Computed values

Q: What does r²SCAN+rVV10 give for K3BiNp2Se6 (C2/m)?
A: The average volume per atom is 30.3 Å³ per atom.

Task: estimate the r²SCAN+rVV10 with HSE06 band edges result for interstitial Te in tellurantimony (antimony tritelluride) (at the chemical potential limit most favorable to the defect).
Answer: formation energy ΔEf with the Fermi level at the center of the bandgap 1.80 eV

Task: estimate the r²SCAN+rVV10 result for YPtSb (110) covered by LaH2 (110) (remark: this method failed a lab check: work of separation).
Answer: W_sep 1.36 J m-2

Q: What does DFT-r2SCAN give for ZnInON (Pca21) (at 300 K)?
A: The phonon thermal conductivity (κph) is 25 W m⁻¹ K⁻¹, the lattice thermal conductivity without isotope scattering is 26 W m⁻¹ K⁻¹, the phonon thermal conductivity for a grain size of 100 nm is 12 W m⁻¹ K⁻¹, the phonon thermal diffusivity is 10 mm²/s, the CV is 2.41 MJ/(m³ K) and the anharmonic phonon line width in % of frequency (heat-capacity-weighted average) is 0.80.

Q: What does HSE06 + SOC give for bismuth copper oxyselenide (BiCuOSe) (P4/nmm)?
A: The intrinsic a-axis thermopower at 600 K is -342 uV/K, the intrinsic a-axis thermopower at 900 K is -261 uV/K, the c-axis Seebeck coefficient αc (undoped, T = 600 K) is -233 uV/K and the c-axis Seebeck coefficient αc (undoped, T = 900 K) is -179 uV/K.

Task: estimate the DFT-r2SCAN result for Y8MgAg2 (C2/m).
Answer: electronic density of states at the Fermi level N(EF) 0.70 per eV per atom

Q: What does r²SCAN+rVV10 give for I-42d ZnSiAs2(100) on P-4m2 InGaP2(001) [zincblende (100)], fit 4?
A: The d_min across the interface is 2.33 Å and the dipole at the interface is -0.36 eV.

Q: What does DFT-r2SCAN give for Er5(BO3)2F9 (C2/c)?
A: The C46 is -12.6 GPa.

Task: estimate the DFT-HSE06 result for TiSn9O20 (C2/m).
Answer: calculated Eg (with SOC) 3.27 eV

Q: What does r²SCAN+U give for Ge3MoF9 (Cc)?
A: The zz component of the Mo electric-field-gradient tensor in its principal axis system is 2.33 ×10²¹ V/m², the η of the EFG at Mo is 0.78, the modulus of the molybdenum nuclear quadrupole coupling e²Qq/h is 1.24 MHz and the highest-frequency Mo NQR line is 0.341 MHz.

Task: estimate the DFT-r2SCAN result for LiGdPdSn (F-43m).
Answer: modulus of rigidity (G) 47.8 GPa, Young's modulus 121 GPa, Poisson's ratio (μ) 0.27, ρ 8.39 g/cc, incompressibility K 86.7 GPa and universal elastic anisotropy index 0.39

Q: What does strained cells' levels (r²SCAN, without spin-orbit coupling) give for magnesium polonide (MgPo) (P6_3mc)?
A: The conduction-band deformation potential is 3.0 eV.